| Crystal | Space group | Functional | Real dielectric function ε1(633 nm) | ε2 at 633 nm |
|---|---|---|---|---|
| LaTaNbRu2 | I-4m2 | r2SCAN | 4.8 | 24 |
| TaWC | P3m1 | r2SCAN | 2.1 | 21 |
| NbFeRhPt | Pmmm | r2SCAN | 12 | 49 |
| CaLaCu2Si2 | No. 164 | r2SCAN | -1.6 | 11 |